First-principles data

We ran r²SCAN on calcium ferrite-type Al2MgO4 in Pnma, No. 62 and found that its energy above the convex hull is 90 meV per atom, its cohesive energy is 6.06 eV/atom and its ρ is 3.95 g cm⁻³. In the lab, Al2MgO4 (Fd-3m) shows a cohesive energy of 6.101 eV per atom. In the lab, Al2MgO4 (spinel, Fd-3m) shows a density of 3.6 g/cm³ (296 K).
When RuCo3Sc2 in P6_3/mmc, No. 194 is calculated with r²SCAN, the electron occupation of the 3d subshell per scandium atom is 1.9, the centre of gravity of the occupied Sc 3d states with respect to the Fermi energy is -2.24 eV, the electron occupation of the 3d subshell per cobalt atom is 7.8, the centre of gravity of the occupied Co 3d states with respect to the Fermi energy is -2.65 eV, the electron occupation of the 4d subshell per ruthenium atom is 7.5 and the centre of gravity of the occupied Ru 4d states with respect to the Fermi energy is -2.65 eV.
When Ag2Pt3 in R-3m, No. 166 is calculated with EAM (force field), the isotropic shear modulus μ (Hill approximation) is 53.45 GPa, the E_VRH is 146.6 GPa, the elastic stiffness coefficient c11 is 331.7 GPa, the elastic stiffness coefficient c12 is 186.7 GPa, the elastic stiffness coefficient c13 is 138.0 GPa and the elastic stiffness coefficient c33 is 201.2 GPa.
When a neutral Si vacancy in Ti3P-type Nb3Si in P4_2/n, No. 86 (Si-rich) is calculated with r²SCAN, the unrelaxed defect formation energy is 4.48 eV and the change in net magnetic moment is 0.0 μ_B.
When TaNiP in Pnma is calculated with r²SCAN, the imaginary part of the interband dielectric function at 0.5 eV is 75, the imaginary part of the interband dielectric function at 0.75 eV is 54, the imaginary part of the interband dielectric function at 1 eV is 38, the imaginary part of the interband dielectric function at 1.25 eV is 29, the imaginary part of the interband dielectric function at 1.5 eV is 23 and the imaginary part of the interband dielectric function at 2 eV is 19.
We ran HSE on a Hg-on-Li antisite in HgLiCsTe2 in I-4m2, No. 119 (remark: further charges may be stable) and found that its transition level ε(1+/0) measured from the VBM is 1.49 eV and its transition level ε(1+/0) measured down from the CBM is 0.01 eV.
When ThCuKSe2S in Cmcm, No. 63 is calculated with r²SCAN+rVV10 shifted to the HSE06 gap, the long-wavelength refractive index is 2.43, the ε∞ is 5.89, the RI at 589 nm is 2.60, the long-wavelength birefringence is 0.190, the double refraction for 589 nm light is 0.239 and the threshold energy for direct absorption of 1 per micrometer is 2.95 eV.
We ran r²SCAN on Y2PtS in Cmcm and found that its calculated Eg is 0.00 eV.